Computed values

* Ta2B on 4H-SiC(0001): r2SCAN areal energy density of the interface 2.53 J/m^2
* TiN–SiGe(001) interface: r2SCAN areal energy density of the interface 1.70 J/m^2
* ScAu–AlN(0001̄) interface: r2SCAN areal energy density of the interface 1.37 J/m^2
* Cr–GaN(0001̄) interface: r2SCAN areal energy density of the interface 1.55 J/m^2
* TiRh₃–AlGaAs₂(110) interface: r2SCAN areal energy density of the interface 0.45 J/m^2
* La3Sn7 on SiGe(110): r2SCAN areal energy density of the interface 0.34 J/m^2
* Pt₃Sn–6H-SiC(0001̄) interface: r2SCAN areal energy density of the interface -0.10 J/m^2
* Sc–BeTe(110) interface: r2SCAN areal energy density of the interface -1.15 J/m^2
* Pt3Si on diamond(110): r2SCAN areal energy density of the interface 3.78 J/m^2
* ZrNi–β-Ga₂O₃(001) interface: r2SCAN areal energy density of the interface -3.04 J/m^2
* WSi₂–Si(001) interface, with segregated Ti: r2SCAN areal energy density of the interface 1.42 J/m^2
* Sn–Ga₂AsSb(110) interface: r2SCAN areal energy density of the interface 0.37 J/m^2
* Pd₂B–AlN(0001) interface: r2SCAN areal energy density of the interface 1.80 J/m^2
* Mo₃Si–Si(001) interface, with segregated Al: r2SCAN areal energy density of the interface 1.28 J/m^2
* Ti3Ga on c-BN(001): r2SCAN areal energy density of the interface 1.36 J/m^2
* TiZn3 on Ge(001): r2SCAN areal energy density of the interface 0.65 J/m^2